First-principles data

r2SCAN gives NbNiB3 (space group Cmcm, orthorhombic) a mean interband ε2 from 800 to 2500 nm of 41.

r2SCAN predicts that ThZnAsN (space group R-3m, rhombohedral) has an electron density of states mass of 0.50 m_e, an effective density of conduction states at 300 K of 8.8e+18 per cm³, a distance to the next conduction band of 0.40 eV, a hole mass of 0.51 m_e, a hole density of states mass of 1.2 m_e and an effective density of valence states at 300 K of 3.3e+19 per cm³.

r2SCAN gives TiV6Mo2 (space group C2/m, monoclinic) an elastic constant (C55) of 55.3 GPa, an elastic constant (C66) of 37.3 GPa, an elastic constant (C15) of 24.4 GPa, an elastic constant (C25) of 0.0 GPa and an elastic constant (C35) of -22.8 GPa.

r2SCAN predicts that Ba3VO6 (space group Cmc21, orthorhombic) has an energy above hull of 99 meV/atom, a cohesive energy of 5.59 eV/atom and a density of 4.69 g/cm³.

r2SCANh predicts that tugarinovite (MoO2) has a computed band gap of 0.00 eV.

rev-vdW-DF2 predicts that L12 TiIr3 (space group Pm-3m) (+2% biaxial strain in the (001) plane) (remark: without LO-TO splitting) has a highest zone-center phonon of 208 cm⁻¹.

the RPA on formation and cohesion (on r2SCAN's orbitals) gives BaSi(PO4)2 (space group C2/m) a formation energy by the RPA of -2.83 eV per atom and a cohesive energy by the RPA of 5.55 eV per atom.

r2SCAN+rVV10 gives Sn(NH2)2F2 (space group C2/m, monoclinic) a hole mass (along b) of 0.40 m_e and a hole mass (at 36° from the normal to the bc plane) of 11 m_e.

r2SCAN+U shifted to the HSE06 gap gives Na4CoRh3O8 (space group R-3m, rhombohedral) a refractive index at 589 nm (across c) of 2.50 and a refractive index at 589 nm (along c) of 2.12.

r2SCAN predicts that Y3InAl (space group Cmcm) has a shear modulus of 34.1 GPa, a Young's modulus of 85.5 GPa, a Poisson ratio of 0.25, a density of 5.07 g/cm³, a hydrostatic bulk modulus of 57.1 GPa and a universal anisotropy index of 1.7.

r2SCAN gives Sc6RuRh (space group I4/mmm, tetragonal) an interband ε2 (0.5 eV) of 70, an interband ε2 (0.75 eV) of 57, an interband ε2 (1 eV) of 34, an interband ε2 (1.25 eV) of 22, an interband ε2 (1.5 eV) of 16 and an interband ε2 (2 eV) of 13.

r2SCAN predicts that CaBe2As2 (space group P-3m1, trigonal) (absolute temperature 300 K) has a lattice thermal conductivity of 26 W/(m K), an isotopically pure lattice thermal conductivity of 26 W/(m K), a lattice thermal conductivity in 100 nm grains of 16 W/(m K), a lattice thermal diffusivity of 13 mm²/s, an isochoric heat capacity of 2.02 MJ/(m³ K) and a heat capacity weighted anharmonic linewidth percent of frequency of 0.61.